WSeTe in Imm2, 2D form, 1-layer-thick film; rev-vdW-DF2; energy of cleavage: 0.34 J/m2
Zr3Co5Al3 in P3m1; DFT-PBE; formation energy per atom: -0.52 eV atom⁻¹
D022 NbGa3, under biaxial strain of +1.5% in the (001) plane; DFT-r2SCAN; DOS near E_F (about ±0.2 eV): 0.139 states/eV per atom; direction-averaged Drude plasma frequency: 2.119 eV; ħω_p,ab: 2.103 eV; ħω_p,c: 2.150 eV; mean ρ_0 × λ over crystal directions: 52.22 10⁻¹⁶ Ω m²; product of resistivity and electron mean free path in the ab plane: 57.87 10⁻¹⁶ Ω m²
Bi2Al4O9 in Pbam, neutral Al vacancy (V_Al) (6-fold site), 30-atom supercell, referenced to the pure elements; DFT-PBEsol (remark: doubtful: it includes the strain energy of another functional's geometry); formation energy: 11.80 eV